We ran r2SCAN+rVV10 on CaEu2I6 (P-31m) and found that its energy above hull is 45 meV/atom, its cohesive energy is 3.56 eV/atom, its density is 4.77 g/cm³ and its formation energy with spin-orbit coupling is -1.787 eV/atom.

When GaMoO<sub>4</sub> (I4<sub>1</sub>md) is calculated with r2SCAN+U, the energy above hull is 20 meV/atom and the density is 5.99 g/cm³.

We ran r2SCAN+rVV10 on In<sub>2</sub>TeS<sub>2</sub> (I4<sub>1</sub>md) and found that its energy above hull is 35 meV/atom, its cohesive energy is 3.41 eV/atom, its density is 4.52 g/cm³ and its formation energy with spin-orbit coupling is -0.618 eV/atom.

We ran r2SCAN+rVV10 on zinc-blende GaSb (F-43m) and found that its energy above hull is 0.0 meV/atom, its cohesive energy is 3.12 eV/atom, its density is 5.59 g/cm³ and its formation energy with spin-orbit coupling is -0.205 eV/atom. Experimentally, it has a cohesive energy of 134 kcal/mol, a density of 5.614 g/cm³ (zincblende) and a formation enthalpy of -41.86 kJ/mol (298 K).

We ran r2SCAN+rVV10 on Fr2OsCl6 (Fm-3m) and found that its energy above hull is 0.0 meV/atom and its density is 5.18 g/cm³.

We ran r2SCAN on OsCd<sub>2</sub>H<sub>6</sub> (Fm-3m) and found that its energy above hull is 0.0 meV/atom, its cohesive energy is 2.70 eV/atom, its density is 8.42 g/cm³ and its formation energy with spin-orbit coupling is 0.003 eV/atom.

We ran r2SCAN+rVV10 on La<sub>3</sub>ScTe<sub>6</sub> (Pnnm) and found that its energy above hull is 0.0 meV/atom, its cohesive energy is 4.98 eV/atom, its density is 6.29 g/cm³ and its formation energy with spin-orbit coupling is -1.782 eV/atom.

We ran r2SCAN+U on CuPtGaO4 (Imma) and found that its energy above hull is 49 meV/atom, its density is 8.38 g/cm³ and its formation energy with spin-orbit coupling is -1.225 eV/atom.

When C<sub>17</sub>H<sub>12</sub>O<sub>4</sub> (P-1) is calculated with r2SCAN+rVV10, the energy above hull is 208 meV/atom, the cohesive energy is 5.39 eV/atom and the density is 1.47 g/cm³.

When Cs<sub>3</sub>CePu<sub>2</sub>Se<sub>6</sub> (C2/m) is calculated with r2SCAN+rVV10, the energy above hull is 2 meV/atom, the cohesive energy is 4.42 eV/atom and the density is 6.08 g/cm³.

We ran r2SCAN+rVV10 on Mg2GeTe4 (Pnma) and found that its energy above hull is 26 meV/atom, its cohesive energy is 3.12 eV/atom, its density is 4.95 g/cm³ and its formation energy with spin-orbit coupling is -0.589 eV/atom.

We ran r2SCAN on BaSr<sub>2</sub>IrO<sub>5</sub> (Immm) and found that its energy above hull is 6 meV/atom, its cohesive energy is 5.37 eV/atom, its density is 7.10 g/cm³ and its formation energy with spin-orbit coupling is -2.387 eV/atom.

We ran r2SCAN+U on K<sub>3</sub>Co(NO<sub>2</sub>)<sub>6</sub> (Fm-3) and found that its energy above hull is 97 meV/atom and its density is 2.64 g/cm³. Experimentally, it has a density of 2.64 g/cm³.

We ran r2SCAN+rVV10 on C<sub>7</sub>H<sub>5</sub>NO<sub>3</sub>S (P2<sub>1</sub>/c) and found that its energy above hull is 269 meV/atom, its cohesive energy is 5.13 eV/atom and its density is 1.69 g/cm³.

When KTl2InBr4 (P2/m) is calculated with r2SCAN+rVV10, the energy above hull is 36 meV/atom, the cohesive energy is 2.90 eV/atom, the density is 5.15 g/cm³ and the formation energy with spin-orbit coupling is -1.076 eV/atom.

When CsK<sub>2</sub>PtO<sub>2</sub> (Pnnm) is calculated with r2SCAN+rVV10, the energy above hull is 2 meV/atom, the cohesive energy is 3.53 eV/atom, the density is 5.14 g/cm³ and the formation energy with spin-orbit coupling is -1.120 eV/atom.

When MnIn<sub>2</sub>Cl<sub>2</sub>F<sub>2</sub> (C2/m) is calculated with r2SCAN+U+rVV10, the energy above hull is 28 meV/atom and the density is 4.35 g/cm³.

When K<sub>2</sub>Bi(CO<sub>3</sub>)(PO<sub>4</sub>) (P2<sub>1</sub>/m) is calculated with r2SCAN, the energy above hull is 10 meV/atom, the cohesive energy is 4.91 eV/atom, the density is 3.57 g/cm³ and the formation energy with spin-orbit coupling is -1.967 eV/atom.

When CuPdF<sub>4</sub> (Pc) is calculated with r2SCAN, the energy above hull is 25 meV/atom, the cohesive energy is 3.52 eV/atom and the density is 5.40 g/cm³.

We ran r2SCAN+rVV10 on K<sub>2</sub>TlInCl<sub>6</sub> (R3) and found that its energy above hull is 48 meV/atom, its cohesive energy is 3.22 eV/atom, its density is 3.27 g/cm³ and its formation energy with spin-orbit coupling is -1.731 eV/atom.

We ran r2SCAN on orthorhombic langbeinite-type K<sub>2</sub>Ca<sub>2</sub>(SO<sub>4</sub>)<sub>3</sub> and found that its energy above hull is 6 meV/atom, its cohesive energy is 4.83 eV/atom and its density is 2.71 g/cm³. Experimentally, it has a density of 2683 kg/m³ (calcium langbeinite, orthorhombic, X-ray).

When TlAcNb<sub>2</sub>O<sub>7</sub> (P4/mmm) is calculated with r2SCAN, the energy above hull is 25 meV/atom, the cohesive energy is 6.39 eV/atom, the density is 7.10 g/cm³ and the formation energy with spin-orbit coupling is -2.878 eV/atom.

We ran r2SCAN on BaGa2O4 (P63) and found that its energy above hull is 6 meV/atom, its cohesive energy is 5.17 eV/atom and its density is 5.15 g/cm³.

We ran r2SCAN on platinum trifluoride (R-3) and found that its energy above hull is 26 meV/atom, its cohesive energy is 3.40 eV/atom, its density is 7.83 g/cm³ and its formation energy with spin-orbit coupling is -1.338 eV/atom.

When BiScO3 (Pnma) is calculated with r2SCAN, the energy above hull is 36 meV/atom, the cohesive energy is 5.50 eV/atom, the density is 7.67 g/cm³ and the formation energy with spin-orbit coupling is -2.439 eV/atom.

When C<sub>28</sub>H<sub>34</sub>Cl<sub>4</sub>Cu<sub>2</sub>N<sub>4</sub>O<sub>2</sub> (P1) is calculated with r2SCAN+rVV10, the energy above hull is 190 meV/atom, the cohesive energy is 4.70 eV/atom and the density is 1.71 g/cm³.

When orthorhombic CaVO<sub>3</sub> is calculated with r2SCAN+U, the energy above hull is 0.0 meV/atom and the density is 4.29 g/cm³. In experiments on it, the density is 4.291 g/cm³ (perovskite type, X-ray cell volume).

We ran r2SCAN on Sr<sub>2</sub>Pb<sub>2</sub>EuCu<sub>3</sub>O<sub>8</sub> (P4/mmm) and found that its energy above hull is 7 meV/atom, its cohesive energy is 4.68 eV/atom, its density is 7.63 g/cm³ and its formation energy with spin-orbit coupling is -1.793 eV/atom.

We ran r2SCAN+rVV10 on C<sub>12</sub>H<sub>10</sub>ClFN<sub>2</sub>O<sub>2</sub> (P-1) and found that its energy above hull is 279 meV/atom, its cohesive energy is 5.03 eV/atom and its density is 1.59 g/cm³.

We ran r2SCAN on Tl2Cu2Zr3S8 (C2/m) and found that its energy above hull is 0.0 meV/atom, its cohesive energy is 4.82 eV/atom, its density is 5.21 g/cm³ and its formation energy with spin-orbit coupling is -1.289 eV/atom.

We ran r2SCAN+U+rVV10 on CsCuFe<sub>2</sub>I<sub>8</sub> (C2/m) and found that its energy above hull is 107 meV/atom, its density is 4.57 g/cm³ and its formation energy with spin-orbit coupling is -0.458 eV/atom.

We ran r2SCAN on DyYCu<sub>2</sub>O<sub>2</sub>Se<sub>2</sub> (P4mm) (remark: 4f levels left out) and found that its energy above hull is 12 meV/atom and its density is 7.23 g/cm³.